Calculated properties

Q: What does r²SCAN+rVV10 give for KCa11Sb6 (potassium calcium antimonide) in I4/mmm?
A: The unit-cell volume is 2311 Å³, the number of formula units Z is 4 and the volume per atom is 32.10 Å³.

Task: estimate the Stillinger-Weber (force field) result for HgZnTe2 in P3m1.
Answer: conventional cell volume 123.5 Å³ and number of atoms in the cell 4

Task: estimate the r2SCAN meta-GGA result for intermetallic PtBe2 in I4/mmm.
Answer: volume of the conventional unit cell 68.64 Å³ and number of atoms in the cell 6

Task: estimate the r2SCAN meta-GGA result for In4NAs2Sb in Cm.
Answer: cell volume (16 atoms) 424.8 Å³

Task: estimate the GGA-PBEsol result for Sr2AsCl in R-3m.
Answer: unit-cell volume (hexagonal axes, 12 atoms) 361.1 Å³

Task: estimate the GGA-PBE result for β-CdTeO3.
Answer: unit-cell volume (80 atoms) 1263 Å³ and volume per atom 15.79 Å³

Q: What does r2SCAN meta-GGA give for intermetallic Cs2K2Cu3Ag in Pmm2?
A: The cell volume V (Z = 1) is 296.9 Å³ and the volume per atom is 37.11 Å³.

Task: estimate the r2SCAN meta-GGA result for Ti4Zr4BiSb3 (titanium zirconium bismuth antimonide) in Amm2.
Answer: cell volume V 511.8 Å³, number of formula units Z 2 and volume per atom 21.32 Å³

Task: estimate the GGA-PBE result for Cs2Hg3Sn2 in P-43m.
Answer: unit-cell volume (Z = 2) 616.7 Å³ and volume per atom 44.05 Å³

Task: estimate the r²SCANh result for Sr7PtSn8O24 in P1.
Answer: unit cell volume (Z = 1) 523.6 Å³

Q: What does r2SCAN meta-GGA give for Sb8Te9 in R-3m?
A: The unit cell volume (hexagonal axes, 51 atoms) is 1725 Å³.

Q: What does GGA-PBEsol give for PbNi2Sn2O7 (lead nickel tin oxide) in I4/mmm (remark: not the ground state)?
A: The cell volume is 285.2 Å³ and the number of formula units Z is 2.

Task: estimate the SevenNet-l3i5+D3(BJ) (machine-learned potential) result for GaAlN2 (gallium aluminum nitride) in P3m1.
Answer: cell volume 43.74 Å³, number of formula units Z 1 and volume per atom 10.94 Å³

Task: estimate the r2SCAN meta-GGA result for Ca2RuCoSn4 in Pm.
Answer: cell volume 173.6 Å³ and number of atoms in the cell 8

Task: estimate the rev-vdW-DF2 result for Sn4SSe3 in Pm.
Answer: unit cell volume 213.5 Å³, number of atoms in the cell 8 and volume per atom 26.68 Å³

Task: estimate the r²SCAN+rVV10 result for α-ThSi2-type LaGe2 in I4_1/amd.
Answer: volume of the conventional unit cell 285.4 Å³, number of formula units Z 4 and volume per atom 23.79 Å³

Task: estimate the mBEEF result for Cd3HgSe4 (cadmium mercury selenide) in Pm-3m.
Answer: volume of the conventional unit cell 187.3 Å³ and number of formula units Z 1

Q: What does MACE-MPA-0 (machine-learned potential) give for MnZnCr3AlSe8 in R3m?
A: The unit cell volume (hexagonal axes) is 905.0 Å³ and the number of formula units Z is 3.

Task: estimate the HSE06 hybrid DFT result for D022 TiAl3.
Answer: volume of the unit cell (8 atoms) 125.3 Å³ and volume per atom 15.67 Å³

Q: What does GGA-PBEsol give for Rb2V2BrCl5 in Amm2 (remark: not the ground state; doubtful: the cells may be in different spin or electronic states, so their differences needn't come from the stated change)?
A: The unit-cell volume is 497.1 Å³, the number of formula units Z is 2 and the volume per atom is 24.85 Å³.

Q: What does SevenNet-0 (machine-learned potential) give for VCr3 in Immm?
A: The cell volume V (Z = 2) is 95.49 Å³.

Q: What does HSE06 hybrid DFT give for intermetallic Ba3Sr in Pmm2?
A: The unit cell volume is 261.1 Å³ and the number of atoms in the cell is 4.

Q: What does r2SCAN meta-GGA give for Mg2AgGaS4 (magnesium silver gallium sulfide) in Fmm2?
A: The unit cell volume (32 atoms) is 705.2 Å³.

Task: estimate the rev-vdW-DF2 result for MoReS4 (molybdenum rhenium sulfide) in P-6m2.
Answer: unit cell volume 106.0 Å³ and number of atoms in the cell 6

Q: What does OFR2 give for Ca2PbWO6 in C2/m?
A: The cell volume (Z = 2) is 282.1 Å³ and the volume per atom is 14.11 Å³.

Task: estimate the r2SCAN meta-GGA result for intermetallic TaPtZn in P-62m.
Answer: unit cell volume 138.6 Å³, number of formula units Z 3 and volume per atom 15.40 Å³

Task: estimate the HSE06 hybrid DFT result for NaLuSe2 (sodium lutetium selenide) in R-3m.
Answer: unit cell volume (hexagonal axes) 297.9 Å³, number of atoms in the cell 12 and volume per atom 24.83 Å³

Q: What does r²SCAN+rVV10 give for BaSrAuAs in F-43m?
A: The volume of the unit cell (16 atoms) is 465.9 Å³ and the volume per atom is 29.12 Å³.

Task: estimate the GGA-PBE result for Zr3Ge3N8 in R3.
Answer: unit cell volume (hexagonal axes) 578.3 Å³ and number of formula units Z 3

Task: estimate the PET-OMAD-S (machine-learned potential) result for Sc4YAlN6 (scandium yttrium aluminum nitride) in C2.
Answer: unit cell volume 270.6 Å³ and number of formula units Z 2

Task: estimate the Hartree-Fock result for CsHF2 in P6_3/mmc.
Answer: cell volume (8 atoms) 203.1 Å³

Q: What does r²SCAN+rVV10 give for Rb2Pb2Se3 (rubidium lead selenide) in I2_13?
A: The conventional cell volume (28 atoms) is 1075 Å³.